First-principles data

Crystal	Space group	System	Theory	Result
Pd5AuIn2	I4/mmm	-	PBEsol	Hill shear modulus 53.41 GPa; VRH-averaged elastic modulus E 145.0 GPa; elastic stiffness c11 245.0 GPa; elastic stiffness c12 108.5 GPa; elastic stiffness c13 153.2 GPa; elastic stiffness c33 207.3 GPa
monoclinic MoPt2Se5Te	Cm	-0.75% [010] uniaxial strain	r2SCAN+rVV10	volume 23.1 Å³ per atom
orthorhombic Mn2HfTaO8	Cmmm	-	r2SCAN+U	electronic density of states N(EF) with SO coupling 0.15 per eV per atom
ErCuSi	P63/mmc	-	r²SCAN	unscreened plasma frequency 2.96 eV; Fermi-surface rms average of vF 4.02 ×10⁵ m/s; ρ0λ product 28.1 ×10⁻¹⁶ Ω m²; minimum plasma frequency 1.92 eV; Drude plasma energy (maximum over directions) 3.36 eV; ρ0λ along the best axis 21.9 ×10⁻¹⁶ Ω m²